DFT results

- Ba$_6$O$_5$F (space group C2/m, monoclinic): r²SCAN main component V$_{zz}$ of the EFG tensor at F 0.11 ×10²¹ V/m², F-site field-gradient asymmetry parameter 0.15
- LaMgPt2Ge2 (space group P-3m1): r²SCAN main component V$_{zz}$ of the EFG tensor at La -2.63 ×10²¹ V/m², La-site field-gradient asymmetry parameter 0.00, La NQCC (absolute value) 13.1 MHz, frequency of the uppermost La NQR line 2.81 MHz, main component V$_{zz}$ of the EFG tensor at Mg 0.73 ×10²¹ V/m², Mg-site field-gradient asymmetry parameter 0.00
- Pd$_{14}$MnSb (space group P4/mmm, tetragonal): r²SCAN main component V$_{zz}$ of the EFG tensor at Mn -0.59 ×10²¹ V/m², Mn-site field-gradient asymmetry parameter 0.00, Mn NQCC (absolute value) 4.69 MHz, frequency of the uppermost Mn NQR line 1.41 MHz, main component V$_{zz}$ of the EFG tensor at Sb -3.23 ×10²¹ V/m², Sb-site field-gradient asymmetry parameter 0.00
- CsAtF$_2$ (space group R-3m, rhombohedral): r²SCAN main component V$_{zz}$ of the EFG tensor at Cs 11.0 ×10²¹ V/m², Cs-site field-gradient asymmetry parameter 0.00, Cs NQCC (absolute value) 0.913 MHz, frequency of the uppermost Cs NQR line 0.196 MHz, main component V$_{zz}$ of the EFG tensor at At 455 ×10²¹ V/m², At-site field-gradient asymmetry parameter 0.00
- GaInScCa (space group P4mm, tetragonal): r²SCAN main component V$_{zz}$ of the EFG tensor at Ca -0.61 ×10²¹ V/m², Ca-site field-gradient asymmetry parameter 0.00, Ca NQCC (absolute value) 0.604 MHz, frequency of the uppermost Ca NQR line 0.129 MHz, main component V$_{zz}$ of the EFG tensor at Sc 2.10 ×10²¹ V/m², Sc-site field-gradient asymmetry parameter 0.00
- La$_8$Si$_5$As (space group I-4, tetragonal): r²SCAN main component V$_{zz}$ of the EFG tensor at As 5.71 ×10²¹ V/m², As-site field-gradient asymmetry parameter 0.00, As NQCC (absolute value) 42.9 MHz, frequency of the uppermost As NQR line 21.5 MHz
- HfY$_2$P$_3$ (space group I4/mmm, tetragonal): r²SCAN main component V$_{zz}$ of the EFG tensor at Y 2.45 ×10²¹ V/m², Y-site field-gradient asymmetry parameter 0.00, main component V$_{zz}$ of the EFG tensor at Hf -18.2 ×10²¹ V/m², Hf-site field-gradient asymmetry parameter 0.00, Hf NQCC (absolute value) 1482 MHz, frequency of the uppermost Hf NQR line 318 MHz
- Y3CoAl3Sn2 (space group P-62m): r²SCAN main component V$_{zz}$ of the EFG tensor at Al -2.46 ×10²¹ V/m², Al-site field-gradient asymmetry parameter 0.19, Al NQCC (absolute value) 8.72 MHz, frequency of the uppermost Al NQR line 2.60 MHz, main component V$_{zz}$ of the EFG tensor at Sn -15.3 ×10²¹ V/m², Sn-site field-gradient asymmetry parameter 0.00
- CsAt2F (space group P4/mmm): r²SCAN+rVV10 main component V$_{zz}$ of the EFG tensor at F 7.19 ×10²¹ V/m², F-site field-gradient asymmetry parameter 0.00
- In$_3$Ir$_2$ZrY$_2$ (space group Amm2, orthorhombic): r²SCAN main component V$_{zz}$ of the EFG tensor at Y 8.55 ×10²¹ V/m², Y-site field-gradient asymmetry parameter 0.29, main component V$_{zz}$ of the EFG tensor at Zr 11.2 ×10²¹ V/m², Zr-site field-gradient asymmetry parameter 0.09, Zr NQCC (absolute value) 47.7 MHz, frequency of the uppermost Zr NQR line 14.3 MHz
- RbLi2AsI6 (space group R-3): r²SCAN+rVV10 main component V$_{zz}$ of the EFG tensor at Rb -2.47 ×10²¹ V/m², Rb-site field-gradient asymmetry parameter 0.00, Rb NQCC (absolute value) 7.97 MHz, frequency of the uppermost Rb NQR line 3.98 MHz, main component V$_{zz}$ of the EFG tensor at Li 0.007 ×10²¹ V/m², Li-site field-gradient asymmetry parameter 0.00
- GaNi$_9$Zr$_2$ (space group P4/mmm, tetragonal): r²SCAN main component V$_{zz}$ of the EFG tensor at Zr 0.61 ×10²¹ V/m², Zr-site field-gradient asymmetry parameter 0.00, Zr NQCC (absolute value) 2.62 MHz, frequency of the uppermost Zr NQR line 0.785 MHz, main component V$_{zz}$ of the EFG tensor at Ga -0.50 ×10²¹ V/m², Ga-site field-gradient asymmetry parameter 0.00
- Ni$_7$Sc$_4$Ge$_6$ (space group Im-3m, cubic): r²SCAN main component V$_{zz}$ of the EFG tensor at Sc 4.97 ×10²¹ V/m², Sc-site field-gradient asymmetry parameter 0.00, Sc NQCC (absolute value) 26.4 MHz, frequency of the uppermost Sc NQR line 5.67 MHz, main component V$_{zz}$ of the EFG tensor at Ge 5.12 ×10²¹ V/m², Ge-site field-gradient asymmetry parameter 0.00
- CoSb$_2$F$_{12}$ (space group P-1, triclinic): r²SCAN+U+rVV10 main component V$_{zz}$ of the EFG tensor at Co 8.81 ×10²¹ V/m², Co-site field-gradient asymmetry parameter 0.18, Co NQCC (absolute value) 89.5 MHz, frequency of the uppermost Co NQR line 19.1 MHz, main component V$_{zz}$ of the EFG tensor at Sb 5.15 ×10²¹ V/m², Sb-site field-gradient asymmetry parameter 0.24
- Co$_6$Fe$_5$Mn (space group Immm, orthorhombic): r²SCAN main component V$_{zz}$ of the EFG tensor at Mn -0.06 ×10²¹ V/m², Mn-site field-gradient asymmetry parameter 0.43, Mn NQCC (absolute value) 0.468 MHz, frequency of the uppermost Mn NQR line 0.136 MHz
- TiCuKSe$_2$S (space group P2$_1$/m, monoclinic): r²SCAN main component V$_{zz}$ of the EFG tensor at K -1.33 ×10²¹ V/m², K-site field-gradient asymmetry parameter 0.30, K NQCC (absolute value) 1.94 MHz, frequency of the uppermost K NQR line 0.986 MHz, main component V$_{zz}$ of the EFG tensor at Cu 1.35 ×10²¹ V/m², Cu-site field-gradient asymmetry parameter 0.25
- Ga$_3$Rh$_4$MgLa$_2$ (space group P-4m2, tetragonal): r²SCAN main component V$_{zz}$ of the EFG tensor at La -1.79 ×10²¹ V/m², La-site field-gradient asymmetry parameter 0.36, La NQCC (absolute value) 8.92 MHz, frequency of the uppermost La NQR line 1.89 MHz, main component V$_{zz}$ of the EFG tensor at Mg 0.37 ×10²¹ V/m², Mg-site field-gradient asymmetry parameter 0.00
- MnO$_2$ (space group Pbcn, orthorhombic): r²SCAN+U main component V$_{zz}$ of the EFG tensor at Mn 0.62 ×10²¹ V/m², Mn-site field-gradient asymmetry parameter 0.82, Mn NQCC (absolute value) 4.98 MHz, frequency of the uppermost Mn NQR line 1.36 MHz, main component V$_{zz}$ of the EFG tensor at O -10.7 ×10²¹ V/m², O-site field-gradient asymmetry parameter 0.27
- La2Cu4ZnGe3 (space group P-4m2): r²SCAN main component V$_{zz}$ of the EFG tensor at La 6.16 ×10²¹ V/m², La-site field-gradient asymmetry parameter 0.69, La NQCC (absolute value) 30.7 MHz, frequency of the uppermost La NQR line 6.24 MHz, main component V$_{zz}$ of the EFG tensor at Zn -2.39 ×10²¹ V/m², Zn-site field-gradient asymmetry parameter 0.00
- MnCo$_2$Na$_2$O$_6$ (space group C2/m, monoclinic): r²SCAN+U main component V$_{zz}$ of the EFG tensor at Na -1.41 ×10²¹ V/m², Na-site field-gradient asymmetry parameter 0.20, Na NQCC (absolute value) 3.53 MHz, frequency of the uppermost Na NQR line 1.78 MHz, main component V$_{zz}$ of the EFG tensor at Co -1.31 ×10²¹ V/m², Co-site field-gradient asymmetry parameter 0.80
- CaCl2·4H2O (space group P21/c): r²SCAN+rVV10 main component V$_{zz}$ of the EFG tensor at Ca 2.88 ×10²¹ V/m², Ca-site field-gradient asymmetry parameter 0.46, Ca NQCC (absolute value) 2.84 MHz, frequency of the uppermost Ca NQR line 0.595 MHz, main component V$_{zz}$ of the EFG tensor at Cl -1.83 ×10²¹ V/m², Cl-site field-gradient asymmetry parameter 0.54
- C$_{24}$H$_{36}$CoN$_2$O$_8$ (space group P1, triclinic): r²SCAN+rVV10 main component V$_{zz}$ of the EFG tensor at Co -13.3 ×10²¹ V/m², Co-site field-gradient asymmetry parameter 0.75, Co NQCC (absolute value) 135 MHz, frequency of the uppermost Co NQR line 27.1 MHz
- ThNiF$_6$ (space group Fm-3m, cubic): r²SCAN+U main component V$_{zz}$ of the EFG tensor at Ni 0.00 ×10²¹ V/m², main component V$_{zz}$ of the EFG tensor at Th -0.019 ×10²¹ V/m², Th-site field-gradient asymmetry parameter 0.00, Th NQCC (absolute value) 1.46 MHz, frequency of the uppermost Th NQR line 0.437 MHz, main component V$_{zz}$ of the EFG tensor at F 6.77 ×10²¹ V/m²
- TaVCoPt (space group Pmmm): r²SCAN main component V$_{zz}$ of the EFG tensor at V -1.85 ×10²¹ V/m², V-site field-gradient asymmetry parameter 0.14